formula & space group & theory & heat of formation [eV per atom] \\
\hline
ZrTiSe4 & P2/m & optB86b-vdW & -1.24 \\
CuZnSe2 & Pmn21 & r2SCAN meta-GGA & -0.48 \\